Task: estimate the r2SCAN+rVV10 result for K<sub>2</sub>Pd<sub>3</sub>Bi<sub>3</sub> (P-6m2) (spin-paired calculation).
Answer: density 7.20 g/cm³, cohesive energy 3.19 eV/atom and states at Fermi level 0.427 per eV per atom

Q: What does r2SCAN+rVV10 give for Cs<sub>2</sub>Na<sub>2</sub>HfTe<sub>4</sub> (C222)?
A: The density is 4.35 g/cm³, the energy above competing phases is 28 meV/atom and the cohesive energy is 3.44 eV/atom.

Task: estimate the r²SCAN result for Pd<sub>9</sub>HgTlPb (I4mm).
Answer: density 13.17 g/cm³, energy above competing phases 16 meV/atom, cohesive energy 3.75 eV/atom and states at Fermi level 0.56 per eV per atom

Q: What does PBE give for N1 Sc3 Tl1 (Pm-3m)?
A: The density is 6.56 g/cm³, the cohesive energy is 4.99 eV/atom and the states at Fermi level is 0.48 per eV per atom.

Q: What does r2SCAN+rVV10 give for Cu<sub>2</sub>O<sub>3</sub> (P2<sub>1</sub>/m)?
A: The density is 5.83 g/cm³, the energy above competing phases is 83 meV/atom and the cohesive energy is 3.95 eV/atom.

When Hg(SCN)2 (C2/m) is measured, the density is 3.71 g/cm³.
Task: estimate the r2SCAN+D4 result for Hg(SCN)2 (C2/m).
Answer: density 3.84 g/cm³ and energy above competing phases 362 meV/atom

Task: estimate the optB86b-vdW result for GaGeSe (R-3m).
Answer: density 4.98 g/cm³ and energy above competing phases 10 meV/atom

Q: What does r²SCAN give for RaNbVN<sub>4</sub> (I4mm)?
A: The density is 6.26 g/cm³ and the cohesive energy is 5.64 eV/atom.

Task: estimate the r²SCAN result for LiMgGaH6 (P42nm).
Answer: density 2.19 g/cm³, energy above competing phases 100 meV/atom and cohesive energy 2.33 eV/atom

Task: estimate the r²SCAN result for IrAl<sub>2</sub> (I4/mmm).
Answer: density 9.63 g/cm³, energy above competing phases 120 meV/atom, cohesive energy 5.53 eV/atom and states at Fermi level 0.29 per eV per atom

Q: What does r²SCAN give for La<sub>4</sub>Cd<sub>2</sub>As<sub>5</sub> (P-3m1)?
A: The density is 6.31 g/cm³, the energy above competing phases is 15 meV/atom, the cohesive energy is 4.30 eV/atom and the states at Fermi level is 0.26 per eV per atom.

Q: What does PBEsol give for ordered Rb$_{0.25}$K$_{0.75}$I (Pm$\bar{3}$m)?
A: The density is 3.301 g/cm³, the mean distance to the nearest neighbour is 3.548 Å, the lattice constant a is 7.097 Å, the mean distance from K to its 6 nearest neighbours is 3.548 Å and the mean distance from Rb to its 6 nearest neighbours is 3.548 Å.

Q: What does r²SCAN give for LaNi<sub>5</sub>P<sub>3</sub> (Cmcm)?
A: The density is 7.25 g/cm³, the energy above competing phases is -77 meV/atom, the cohesive energy is 5.01 eV/atom and the states at Fermi level is 0.64 per eV per atom.

Task: estimate the r2SCAN+U result for Ba<sub>2</sub>CrO<sub>4</sub> (C2/m).
Answer: density 5.40 g/cm³ and energy above competing phases 27 meV/atom

Task: estimate the r²SCAN result for LaCo<sub>2</sub>As<sub>2</sub> (I4/mmm).
Answer: density 7.82 g/cm³, energy above competing phases 59 meV/atom, cohesive energy 4.58 eV/atom and states at Fermi level 0.52 per eV per atom

Task: estimate the PBE result for Y2TiVO6 (P21/c).
Answer: density 5.37 g/cm³, energy above competing phases 60 meV/atom and cohesive energy 6.87 eV/atom

Task: estimate the rev-vdW-DF2 result for Pb<sub>3</sub>Bi<sub>2</sub>Te<sub>6</sub> (R-3m).
Answer: density 7.90 g/cm³ and energy above competing phases 0 meV/atom

Task: estimate the r2SCAN+rVV10 result for CdSb2Br2 (R-3m).
Answer: density 5.31 g/cm³, energy above competing phases 40 meV/atom and cohesive energy 2.54 eV/atom

Q: What does r2SCAN+U+rVV10 give for NaMnSnO4 (Pnma)?
A: The density is 5.44 g/cm³ and the energy above competing phases is 36 meV/atom.

Q: What does r2SCAN+rVV10 give for AlSbO<sub>4</sub> (I4<sub>1</sub>md)?
A: The density is 5.80 g/cm³, the energy above competing phases is -110 meV/atom and the cohesive energy is 5.37 eV/atom.

Task: estimate the r2SCAN+rVV10 result for KCaMg<sub>3</sub>Bi<sub>3</sub> (P-6).
Answer: density 4.47 g/cm³, energy above competing phases 290 meV/atom and cohesive energy 2.41 eV/atom

Q: What does r²SCAN give for Na<sub>2</sub>PtHg (F-43m)?
A: The density is 9.38 g/cm³, the energy above competing phases is 69 meV/atom, the cohesive energy is 2.31 eV/atom and the states at Fermi level is 0.30 per eV per atom.

Q: What does r²SCAN give for ThCo<sub>2</sub>Ni<sub>3</sub> (P6/mmm)?
A: The density is 10.43 g/cm³, the energy above competing phases is 19 meV/atom, the cohesive energy is 5.13 eV/atom and the states at Fermi level is 0.70 per eV per atom.

Q: What does r²SCAN give for RhSiP (Pmn2<sub>1</sub>)?
A: The density is 5.99 g/cm³, the cohesive energy is 5.07 eV/atom and the states at Fermi level is 0.176 per eV per atom.

Q: What does r2SCAN+rVV10 give for CsTl<sub>7</sub>(TeO<sub>3</sub>)<sub>4</sub> (Pc)?
A: The density is 7.71 g/cm³, the energy above competing phases is 3 meV/atom and the cohesive energy is 3.66 eV/atom.

Task: estimate the r²SCAN result for Sr<sub>3</sub>Ca<sub>2</sub>PtCd<sub>2</sub> (Fmmm).
Answer: density 4.70 g/cm³, energy above competing phases 59 meV/atom, cohesive energy 2.60 eV/atom and states at Fermi level 0.78 per eV per atom

Task: estimate the PBEsol result for CaRuGe (P4/nmm).
Answer: density 5.86 g/cm³ and states at Fermi level 0.39 per eV per atom

Q: What does r²SCAN give for IrBe (Pm-3m)?
A: The density is 15.48 g/cm³, the cohesive energy is 6.04 eV/atom and the states at Fermi level is 0.566 per eV per atom.

Task: estimate the r²SCAN result for ReFeP (P-62m).
Answer: density 12.84 g/cm³, energy above competing phases 58 meV/atom, cohesive energy 5.46 eV/atom and states at Fermi level 0.33 per eV per atom

Q: What does r²SCAN give for KNaSiF<sub>6</sub> (Pna2<sub>1</sub>)?
A: The density is 2.77 g/cm³, the energy above competing phases is 11 meV/atom and the cohesive energy is 4.69 eV/atom.

Task: estimate the PBE result for Cs<sub>2</sub>LiVS<sub>4</sub> (Fddd).
Answer: density 2.90 g/cm³, energy above competing phases -39 meV/atom and cohesive energy 3.82 eV/atom

Task: estimate the r²SCAN result for AgSnSbSe<sub>3</sub> (Pmn2<sub>1</sub>).
Answer: density 5.37 g/cm³, energy above competing phases 22 meV/atom and cohesive energy 3.00 eV/atom